Computed values

Crystal; Symmetry; Theory; Result
NbMoN2; P-3m1, trigonal; r2SCAN; cell volume V (Z = 1) 41.59 Å³
CdSn3S3Te; Pmm2, orthorhombic; PBE; "cell volume V 211.8 Å³; number of formula units Z 1"